{"formula": "AuMoZr2", "sg": "#225", "xc": "MACE-MPA-0 (machine-learned potential)", "unit cell volume [Å³]": 302.3, "number of atoms in the cell": 16}